First-principles data

formula; space group; theory; result
GaZnMg; F-43m, cubic; r²SCAN+rVV10; "unit cell volume 222.4 Å³; number of atoms in the cell 12"
SnSiO₄; Cmmm, orthorhombic; r²SCAN; "unit cell volume 118.2 Å³; number of formula units Z 2"
Ti₂N₂O; I4/mmm, tetragonal; r²SCAN; "unit cell volume 140.8 Å³; number of atoms in the cell 10; volume per atom 14.08 Å³"
ZnPtBa; P-6m2, hexagonal; PBEsol; unit cell volume (3 atoms) 75.26 Å³
Al₂Pt₃Nb; P4/mmm, tetragonal; MACE-MPA-0 (machine-learned potential); "unit cell volume 90.02 Å³; number of formula units Z 1; volume per atom 15.00 Å³"
Au₅Ca₆Sb; Immm, orthorhombic; r²SCAN; unit cell volume (Z = 2) 585.8 Å³
rock-salt KCl; Fm-3m; MS2; unit cell volume (Z = 4) 250.8 Å³
PtLi; P-6m2, hexagonal; WC; "unit cell volume 27.15 Å³; number of formula units Z 1; volume per atom 13.58 Å³"
AlFe₂Si₂; P-3m1, trigonal; HISS; "unit cell volume (5 atoms) 58.78 Å³; volume per atom 11.76 Å³"
CsCl-type CoSi; Pm-3m, cubic; PBEsol; unit cell volume (Z = 1) 20.88 Å³
AlZr₄C₂Sb; P-6m2, hexagonal; PBEsol; "unit cell volume 137.8 Å³; number of atoms in the cell 8"
Ga₃AlBa₂Te₈; P-42m, tetragonal; PET-OMAD-S (machine-learned potential); unit cell volume (14 atoms) 470.0 Å³
MoTi₃N₂; C2, monoclinic; PET-OMAD-S (machine-learned potential); "unit cell volume 144.8 Å³; number of formula units Z 2"
CuLaSrO₄; I4mm, tetragonal; MACE-MPA-0 (machine-learned potential); "unit cell volume 188.4 Å³; number of atoms in the cell 14"
CrCs₃Se₄; Aem2, orthorhombic; r²SCAN+rVV10; "unit cell volume 1198 Å³; number of formula units Z 4"
SnRh₃; Pm-3m, cubic; r²SCAN; "unit cell volume 60.40 Å³; number of atoms in the cell 4"
InCuO₂; P4mm, tetragonal; PBE; unit cell volume (4 atoms) 53.45 Å³
SnTiBa₂O₆; P4/mmm, tetragonal; PET-OMat-S (machine-learned potential); unit cell volume (Z = 1) 139.1 Å³
ZnSnO₂; P-4m2, tetragonal; SevenNet-l3i5 (machine-learned potential); "unit cell volume 124.3 Å³; number of atoms in the cell 8"
Br3F; Cmc21; sX-LDA; unit cell volume (16 atoms) 425.4 Å³
GaAuMg₂Se₄; I-42m, tetragonal; r²SCAN+D3(BJ); unit cell volume (Z = 2) 398.8 Å³
Cu₂Na₄RbCsS₄; Cmmm, orthorhombic; BEEF-vdW; "unit cell volume 685.8 Å³; number of formula units Z 2"
Hf₃ZrC₄; Cmmm, orthorhombic; LAK; "unit cell volume 205.4 Å³; number of formula units Z 2; volume per atom 12.84 Å³"
Hg₃SnS₄; P-43m, cubic; r²SCAN; "unit cell volume 222.6 Å³; number of formula units Z 1"